First-principles data

## Ba$_3$SbAs [P2$_1$/c]
r²SCAN+rVV10 results
conventional cell volume (20 atoms): 815.2 Å³

## BaAl$_2$ZrO$_6$ [P2$_1$/c]
PBEsol results
conventional cell volume (20 atoms): 271.8 Å³

## orthoferrite YFO
PBE results
conventional cell volume (20 atoms): 228.4 Å³
volume per atom: 11.42 Å³

## WC (tungsten monocarbide) [P6$_3$mc]
PET-MAD-S 1.6 (machine-learned potential) results
conventional cell volume: 50.16 Å³
number of formula units Z: 2
volume per atom: 12.54 Å³

## Li$_6$AsTeI [Cmcm]
r²SCAN+rVV10 results
conventional cell volume: 781.6 Å³
number of formula units Z: 4

## Y$_2$CoSn$_8$ [P4/mmm]
r²SCAN+rVV10 results
conventional cell volume (11 atoms): 261.3 Å³
volume per atom: 23.76 Å³

## Cs2Rb2RhO4 [C2/m]
r2SCAN results
conventional cell volume (18 atoms): 413.3 Å³

## MgCdZn$_2$SeS$_3$ [Cm]
PBEsol results
conventional cell volume (16 atoms): 353.4 Å³

## Ga$_5$AlN$_5$P [P3m1]
PBE+D3 results
conventional cell volume: 153.8 Å³
number of atoms in the cell: 12

## Ge2O [P-3m1]
LDA results
conventional cell volume (3 atoms): 41.26 Å³
volume per atom: 13.75 Å³

## Ba$_2$MgAs$_2$ [Cmc2$_1$]
r2SCAN results
conventional cell volume: 654.0 Å³
number of atoms in the cell: 20
volume per atom: 32.70 Å³

## Eu$_2$InN [Cmcm]
r2SCAN results
conventional cell volume: 369.0 Å³
number of atoms in the cell: 16

## Al2AgCu4 [R3m]
PBEsol results
conventional cell volume (hexagonal axes): 279.5 Å³
number of atoms in the cell: 21

## W$_2$P$_3$ [C2/m]
r²SCAN+D3(BJ)-ATM+SOC results
conventional cell volume (Z = 4): 307.3 Å³

## Ru$_3$Ti$_2$Al [P$\bar{3}$m1]
PET-OMAD-S (machine-learned potential) results
conventional cell volume: 82.49 Å³
number of atoms in the cell: 6
volume per atom: 13.75 Å³

## MoNi$_2$Cu [I4/mmm]
PBEsol results
conventional cell volume: 94.11 Å³
number of atoms in the cell: 8